## CoPd5 [Cmmm], spins up-up-down
PBEsol results
remark: doubtful
ΔE with respect to the parallel-spin start: 125.4 meV per Co atom